* BiInSn2Te4 (bismuth indium tin telluride) in No. 119: r²SCAN+rVV10 energy above hull (E_hull) 48 meV per atom, E_coh 3.03 eV atom⁻¹, total DOS at the Fermi energy 0.21 per eV per atom, Sommerfeld constant without mass enhancement 3.92 mJ/(mol K²), density 7.00 g/cc, DFT+SOC formation energy -0.266 eV atom⁻¹
* Ba4Zn3 intermetallic in No. 166: DFT-r2SCAN energy above hull (E_hull) 57 meV per atom, E_coh 1.91 eV atom⁻¹, total DOS at the Fermi energy 0.98 per eV per atom, Sommerfeld constant without mass enhancement 16.17 mJ/(mol K²), density 4.54 g/cc
* MnFeSn intermetallic in No. 63: DFT-r2SCAN energy above hull (E_hull) 130 meV per atom, E_coh 3.62 eV atom⁻¹, total DOS at the Fermi energy 0.45 per eV per atom, Sommerfeld constant without mass enhancement 3.21 mJ/(mol K²), density 7.95 g/cc, DFT+SOC formation energy 0.097 eV atom⁻¹
* Zr4CoSi in P4/mcc: DFT-r2SCAN energy above hull (E_hull) 79 meV per atom, E_coh 5.80 eV atom⁻¹, total DOS at the Fermi energy 0.89 per eV per atom, Sommerfeld constant without mass enhancement 12.60 mJ/(mol K²), density 6.59 g/cc
* Pt5GaAs (platinum gallium arsenide) in No. 123: DFT-r2SCAN energy above hull (E_hull) 20 meV per atom, E_coh 5.26 eV atom⁻¹, total DOS at the Fermi energy 0.16 per eV per atom, Sommerfeld constant without mass enhancement 2.66 mJ/(mol K²), density 16.88 g/cc, DFT+SOC formation energy -0.343 eV atom⁻¹
* Rh7Ir3 intermetallic in No. 12: DFT-r2SCAN energy above hull (E_hull) 9 meV per atom, E_coh 5.96 eV atom⁻¹, total DOS at the Fermi energy 1.13 per eV per atom, Sommerfeld constant without mass enhancement 26.5 mJ/(mol K²), density 15.55 g/cc, DFT+SOC formation energy -0.025 eV atom⁻¹
* KI4 (potassium iodide) in No. 1: r²SCAN+rVV10 energy above hull (E_hull) 64 meV per atom, E_coh 1.98 eV atom⁻¹, total DOS at the Fermi energy 0.15 per eV per atom, Sommerfeld constant without mass enhancement 1.80 mJ/(mol K²), density 4.04 g/cc, DFT+SOC formation energy -0.624 eV atom⁻¹
* Sc2Pd5Au intermetallic in No. 55: DFT-r2SCAN energy above hull (E_hull) 0.0 meV per atom, E_coh 4.89 eV atom⁻¹, total DOS at the Fermi energy 0.22 per eV per atom, Sommerfeld constant without mass enhancement 4.16 mJ/(mol K²), density 10.66 g/cc, DFT+SOC formation energy -0.898 eV atom⁻¹
* Cr2CoPt8 in C2/m: DFT-r2SCAN energy above hull (E_hull) 46 meV per atom, E_coh 5.43 eV atom⁻¹, total DOS at the Fermi energy 0.91 per eV per atom, Sommerfeld constant without mass enhancement 23.5 mJ/(mol K²), density 17.7 g/cc, DFT+SOC formation energy -0.224 eV atom⁻¹
* Pd6Ge2Si in P-62m: DFT-r2SCAN energy above hull (E_hull) 0.0 meV per atom, E_coh 4.71 eV atom⁻¹, total DOS at the Fermi energy 0.21 per eV per atom, Sommerfeld constant without mass enhancement 4.50 mJ/(mol K²), density 10.2 g/cc
* HfNb3Co8 in P3m1: DFT-r2SCAN energy above hull (E_hull) 43 meV per atom, E_coh 5.40 eV atom⁻¹, total DOS at the Fermi energy 0.76 per eV per atom, Sommerfeld constant without mass enhancement 21.6 mJ/(mol K²), density 9.77 g/cc, DFT+SOC formation energy -0.109 eV atom⁻¹
* La2Rh2Bi in P4/mbm: DFT-r2SCAN energy above hull (E_hull) 135 meV per atom, E_coh 5.03 eV atom⁻¹, total DOS at the Fermi energy 0.55 per eV per atom, Sommerfeld constant without mass enhancement 6.50 mJ/(mol K²), density 9.62 g/cc, DFT+SOC formation energy -0.812 eV atom⁻¹
* ScMg5 intermetallic in No. 12: DFT-r2SCAN energy above hull (E_hull) 23 meV per atom, E_coh 2.10 eV atom⁻¹, total DOS at the Fermi energy 0.52 per eV per atom, Sommerfeld constant without mass enhancement 7.44 mJ/(mol K²), density 2.02 g/cc
* Zr3Ti2Co3 intermetallic in No. 63: DFT-r2SCAN energy above hull (E_hull) 97 meV per atom, E_coh 5.26 eV atom⁻¹, total DOS at the Fermi energy 0.91 per eV per atom, Sommerfeld constant without mass enhancement 17.20 mJ/(mol K²), density 6.84 g/cc
* SrNi4Sb12 in Im-3: DFT-r2SCAN energy above hull (E_hull) 51 meV per atom, E_coh 3.22 eV atom⁻¹, total DOS at the Fermi energy 0.66 per eV per atom, Sommerfeld constant without mass enhancement 26.4 mJ/(mol K²), density 7.39 g/cc, DFT+SOC formation energy -0.224 eV atom⁻¹
* Sc11Mg9Pt4 intermetallic in No. 65: DFT-r2SCAN energy above hull (E_hull) 12 meV per atom, E_coh 3.96 eV atom⁻¹, total DOS at the Fermi energy 0.91 per eV per atom, Sommerfeld constant without mass enhancement 51.1 mJ/(mol K²), density 4.81 g/cc, DFT+SOC formation energy -0.525 eV atom⁻¹